First-principles data

monoclinic sodium aluminum hexafluoride
functional: r2SCAN
ΔHf: -3.4 eV per atom
experiment: formation enthalpy -3284 kJ/mol (cryolite, 298 K)

orthorhombic ZrSnGe₂ [Cmcm]
functional: r2SCAN
cell volume per atom: 21 Å³ per atom

Ni3Nb on amorphous Al2O3
functional: r2SCAN with HSE06 band edges
remark: a learned potential made the glass; doubtful
Schottky barrier height for holes: 3.989 eV

TiWN3 [Pnma]
functional: r2SCAN
crystal density: 9.83 g cm⁻³
E_coh: 6.34 eV per atom
total density of states (TDOS) at EF: 0.26 per eV per atom